Formula  Space group  Theory  Remark  Result
HfGeSnSiO8  I-4m2, no. 119  DFT-PBEsol  -  cell volume V 267.0 Å³; number of atoms in the cell 24
Sn3S2Br2  C2/m, no. 12  r2SCAN+rVV10  -  cell volume V (Z = 2) 396.1 Å³; volume per atom 28.29 Å³
SrZr2N3  P-3m1, no. 164  r2SCAN+rVV10  -  cell volume V 81.18 Å³; number of formula units Z 1; volume per atom 13.53 Å³
CdGeTi2O6  R3, no. 146  DFT-r2SCAN  -  cell volume V (hexagonal axes) 367.5 Å³; number of formula units Z 3
Cd3ZnO4  Pmn21, no. 31  DFT-r2SCAN  -  cell volume V (16 atoms) 240.5 Å³
RbTlLi2Cd2Te4  C222  DFT-PBEsol  -  cell volume V 596.5 Å³; number of formula units Z 2; volume per atom 29.82 Å³
Ca7UGe8  Cmm2, no. 35  DFT-r2SCAN  -  cell volume V (32 atoms) 785.0 Å³
NaCo2O4  P21/m  DFT-PBEsol  -  cell volume V 149.4 Å³; number of formula units Z 2; volume per atom 10.67 Å³
Mg6AuIn  P4/mmm  DFT-r2SCAN  -  cell volume V 163.8 Å³; number of atoms in the cell 8
K3Y4Te8  R-3m, no. 166  r2SCAN+rVV10  -  cell volume V (hexagonal axes) 1581 Å³; number of atoms in the cell 45; volume per atom 35.13 Å³
CdSnS2  P4/mmm, no. 123  PBE+D3(BJ)  -  cell volume V (4 atoms) 88.48 Å³; volume per atom 22.12 Å³
C4H6N6O3  C2/c, no. 15  r2SCAN+D3(BJ)  -  cell volume V 712.1 Å³; number of formula units Z 4; volume per atom 9.370 Å³
CsKS2  Imm2, no. 44  AM05  -  cell volume V (8 atoms) 300.3 Å³
YScSe2  R-3m, no. 166  r2SCANh  -  cell volume V (hexagonal axes) 263.8 Å³; number of formula units Z 3
Heusler Co2TiAl  Fm-3m  r2SCAN-L  -  cell volume V 200.3 Å³; number of formula units Z 4
KTlHg2Sb2  P-3m1  vdW-DF2  -  cell volume V (Z = 1) 227.3 Å³
Zr4CrFe3  P4/mmm  DFT-r2SCAN  doubtful: the cell isn't fully relaxed  cell volume V (Z = 1) 133.4 Å³
TiAlN2  R-3m, no. 166  MEAM (force field)  -  cell volume V (hexagonal axes, 12 atoms) 112.2 Å³
CsLiHgS2  Cmme, no. 67  r2SCAN+rVV10  -  cell volume V (20 atoms) 537.4 Å³
Ta4Re  R-3m  AM05  -  cell volume V (hexagonal axes, 15 atoms) 251.9 Å³; volume per atom 16.80 Å³
CoPt2Sn  P4/mmm  DFT (LDA)  not the ground state  cell volume V (4 atoms) 58.52 Å³; volume per atom 14.63 Å³
C3H3BrN2Se3  P21/m, no. 11  DFT (LDA)  -  cell volume V (24 atoms) 380.9 Å³
BaGa4O7  P63/m, no. 176  MACE-MPA-0 (machine-learned potential)  -  cell volume V 319.7 Å³; number of atoms in the cell 24
LaDyNi4Ga2  P-6m2, no. 187  DFT-PBEsol  -  cell volume V 134.0 Å³; number of formula units Z 1